{"compound": "B20 PtAl", "space_group": "No. 198", "method": "EAM (force field)", "unit cell volume [Å³]": 122.4, "number of formula units Z": 4}
{"compound": "scandium cobalt germanide (Sc6Co2Ge)", "space_group": "No. 71", "method": "DFT-r2SCAN", "unit cell volume (36 atoms) [Å³]": 691.6, "volume per atom [Å³]": 19.21}